## BiSrO2Br (Cmcm)
r²SCAN results
Sr root mean square displacement (1D RMSD) at 298 K: 0.100 Å
Bi root mean square displacement (1D RMSD) at 298 K: 0.090 Å
O root mean square displacement (1D RMSD) at 298 K: 0.102 Å
Br root mean square displacement (1D RMSD) at 298 K: 0.134 Å

## PdAs2O6 (P-31m)
r²SCAN results
Pd root mean square displacement (1D RMSD) at 298 K: 0.063 Å
As root mean square displacement (1D RMSD) at 298 K: 0.055 Å
O root mean square displacement (1D RMSD) at 298 K: 0.069 Å

## InFeTeO6 (P4_2nm)
r2SCAN+U results
Fe root mean square displacement (1D RMSD) at 298 K: 0.064 Å
In root mean square displacement (1D RMSD) at 298 K: 0.063 Å
Te root mean square displacement (1D RMSD) at 298 K: 0.051 Å
O root mean square displacement (1D RMSD) at 298 K: 0.076 Å

## Pb2KBr5 (I4/mcm)
r2SCAN+rVV10 results
K root mean square displacement (1D RMSD) at 298 K: 0.187 Å
Pb root mean square displacement (1D RMSD) at 298 K: 0.152 Å
Br root mean square displacement (1D RMSD) at 298 K: 0.150 Å

## GaTb3O6 (Cmc2_1)
r²SCAN results
Tb root mean square displacement (1D RMSD) at 298 K: 0.064 Å
Ga root mean square displacement (1D RMSD) at 298 K: 0.066 Å
O root mean square displacement (1D RMSD) at 298 K: 0.076 Å

## Bi3Ba4KO (I4/mcm)
r2SCAN+rVV10 results
K root mean square displacement (1D RMSD) at 298 K: 0.175 Å
Ba root mean square displacement (1D RMSD) at 298 K: 0.117 Å
Bi root mean square displacement (1D RMSD) at 298 K: 0.118 Å
O root mean square displacement (1D RMSD) at 298 K: 0.122 Å

## Cs2NiFeC6N6 (Fm-3m)
r²SCAN results
Cs root mean square displacement (1D RMSD) at 298 K: 0.175 Å
Ni root mean square displacement (1D RMSD) at 298 K: 0.089 Å
Fe root mean square displacement (1D RMSD) at 298 K: 0.084 Å
C root mean square displacement (1D RMSD) at 298 K: 0.106 Å
N root mean square displacement (1D RMSD) at 298 K: 0.137 Å

## GaGd3O6 (Cmc2_1)
r²SCAN results
Gd root mean square displacement (1D RMSD) at 298 K: 0.066 Å
Ga root mean square displacement (1D RMSD) at 298 K: 0.068 Å
O root mean square displacement (1D RMSD) at 298 K: 0.079 Å